DFT results

r²SCAN+U run on Fe13Ti7O30 [P1] (remark: the crystal is unstable) finished: reaction energy for O2 evolution = 2.06 eV per molecule